Simulation summary

Mn2Ba4As2Te3 (I4/mmm, No. 139) / r²SCAN+rVV10 / shear modulus of elasticity 23 GPa / Young modulus 58 GPa
SnIn2ZnSb4 (I-42m, No. 121) / r²SCAN+rVV10 / centroid of the occupied Sn 5s PDOS (E_VBM = 0) -7.99 eV / number of electrons in occupied 5p states per Sn atom 2.4 / number of electrons in occupied 5s states per Sb atom 1.6 / centroid of the occupied Sb 5s PDOS (E_VBM = 0) -9.44 eV / number of electrons in occupied 5p states per Sb atom 3.7 / centroid of the occupied Sb 5p PDOS (E_VBM = 0) -2.66 eV
PtRuTa2(001) (C2/m, No. 12), thickness t = 4.8 Å / PBEsol (remark: doubtful) / DOS within ~0.2 eV of EF 1.095 states/eV per atom
Ga16Sr7PoTe16Se16 (P2, No. 3) / HSEsol / mass per unit volume 5.28 g/cm³ / energy relative to competing phases 30 meV atom⁻¹